1. Ca2HfZrO6 [#14]: r²SCAN electron effective mass me* at 3° from the (001) normal 0.78 mₑ, conduction-band effective mass along b 1.0 mₑ, electron effective mass at 3° from the a axis 1.3 mₑ